Computed values

compound & space group & case & theory & result \\
\hline
Mn3B7O13I & F-43c & - & r2SCAN+U & DOS effective mass m$_d$* of the conduction band 13 m0; CB effective density of states at 300 K 1.2e+21 cm⁻³; energy separation to the next conduction band of the same spin 0.00 eV; m$_h$* 21 m0; effective hole mass for density of states calculations 15 m0; N$_V$ (300 K) 1.5e+21 cm⁻³ \\
monoclinic C$_{16}$H$_{12}$Cl$_4$N$_2$ & #14 & - & r2SCAN+rVV10 & atomic volume 11.2 A^3/atom \\
monoclinic C$_{13}$H$_{10}$ClNO & #4 & - & r2SCAN+rVV10 & electric field gradient V$_{zz}$ at O -13.9 ×10²¹ V/m²; oxygen electric field gradient (EFG) asymmetry parameter 0.32; abs(C$_Q$) for O 8.60 MHz; O NQR frequency ν$_{NQR}$ (highest line) 2.53 MHz; electric field gradient V$_{zz}$ at N -6.89 ×10²¹ V/m²; nitrogen electric field gradient (EFG) asymmetry parameter 0.46 \\
cubic AgICl$_6$ & #225 & - & LDA & E$_f$ -0.36 eV per atom \\
cubic Fr$_2$RbGdCl$_6$ & #225 & - & r2SCAN+rVV10 shifted to the HSE06 gap & E$_{onset}$ (direct absorption, α = 10/μm) 7.27 eV; direct-transition absorption coefficient α(589 nm) 0.00 per μm; ideal solar cell efficiency for a 0.5 μm thick absorber with direct absorption only 0.0 % \\
tetragonal Ru$_2$ZrSn & #123 & - & r2SCAN & intraband plasma frequency 1.22 eV; root-mean-square Fermi velocity 2.95 ×10⁵ m/s; ρλ 127 ×10⁻¹⁶ Ω m²; smallest principal plasma frequency 1.04 eV; highest plasma frequency ω$_p$ in any direction 1.52 eV; ρλ along the most favorable axis 64.1 ×10⁻¹⁶ Ω m² \\
triclinic NH$_4$AgMoSe$_4$ & #1 & - & r2SCAN+rVV10 & nearest-neighbour bond length d(N–H) 1.02 angstrom; nearest-neighbour bond length d(Mo–Se) 2.33 angstrom; nearest-neighbour bond length d(Ag–Se) 2.60 angstrom \\
CuHgTeCl & Pbam & - & r2SCAN+rVV10 & E$_f$ -0.41 eV per atom \\
HgGa2O4 & C2/m & - & r2SCAN & E$_f$ -1.58 eV per atom \\
B2 TiCo & Pm-3m & +2% biaxial strain in the (110) plane & r2SCAN & DOS within ~0.2 eV of E$_F$ 0.593 states/eV per atom; Fermi-surface average of v$_F$ 4.121 10⁵ m/s; spin polarization near E$_F$ 65.57 %; maximum atom-resolved spin moment 1.428 Bohr magnetons; strain energy 9.881 meV/atom; ⟨σ$_∥$⟩ (tension positive) 5.645 GPa \\
triclinic HfZr$_3$O$_8$ & #1 & - & r2SCAN & RMS atomic displacement (O, a axis, 298 K) 0.070 angstrom; rms vibrational amplitude of O in the b direction at 298 K 0.073 angstrom; O c-axis RMS displacement at 298 K 0.069 angstrom \\
rhombohedral K$_2$MgOs$_3$O$_{12}$ & #166 & - & r2SCAN & nearest-neighbour bond length d(Os–O) 1.78 angstrom; nearest-neighbour bond length d(Mg–O) 2.02 angstrom; nearest-neighbour bond length d(K–O) 2.92 angstrom \\